DFT results

## Heusler Pd2TiSn
r2SCAN+D4 results
volume of the conventional unit cell: 262.2 Å³
number of formula units Z: 4

## Ti3Ge2Si4 (C222, orthorhombic)
GGA-PBE results
volume of the conventional unit cell (18 atoms): 266.9 Å³

## FeNpBr6 (P-31m, trigonal)
r2SCAN+U+rVV10 results
volume of the conventional unit cell: 253.3 Å³
number of formula units Z: 1

## zabuyelite (Li2CO3) (C2/c, monoclinic)
r²SCAN results
volume of the conventional unit cell: 231.1 Å³
number of atoms in the cell: 24

## Sn2BiNbO6 (R3)
rev-vdW-DF2 results
volume of the conventional unit cell (hexagonal axes, 30 atoms): 533.8 Å³
volume per atom: 17.79 Å³

## MgPtSn (F-43m, cubic)
r²SCAN results
volume of the conventional unit cell: 249.7 Å³
number of formula units Z: 4

## Ba25SnF54 (P1, triclinic)
r²SCAN results
volume of the conventional unit cell: 1602 Å³
number of formula units Z: 1

## K2RbBi (Fm-3m, cubic)
r²SCAN results
volume of the conventional unit cell: 655.9 Å³
number of atoms in the cell: 16

## ordered Sn0.5Ge0.5Te (Pnma, orthorhombic)
r2SCAN+rVV10 results
volume of the conventional unit cell (16 atoms): 538.1 Å³

## NaFeGe2O6 (C2/c)
GGA-PBEsol results
remark: not the ground state
volume of the conventional unit cell: 474.9 Å³
number of atoms in the cell: 40

## Hf2TiS3Se2Te (Cm, monoclinic)
r2SCAN+D3(BJ) results
volume of the conventional unit cell: 430.1 Å³
number of formula units Z: 2

## Mn3Rh4Ga (I4/mmm, tetragonal)
r²SCAN results
volume of the conventional unit cell: 221.4 Å³
number of formula units Z: 2

## BaNb2O6 (Pbcn, orthorhombic)
r²SCAN results
volume of the conventional unit cell (36 atoms): 529.9 Å³

## Tl3PTeSe2 (Cm, monoclinic)
r2SCAN+rVV10 results
volume of the conventional unit cell: 409.1 Å³
number of atoms in the cell: 14
volume per atom: 29.22 Å³

## Rh2NiInB (P4/mmm)
PET-OMat-S (machine-learned potential) results
volume of the conventional unit cell (Z = 1): 67.30 Å³

## PdNiSi (F-43m)
GGA-PBE results
volume of the conventional unit cell: 175.4 Å³
number of formula units Z: 4
volume per atom: 14.62 Å³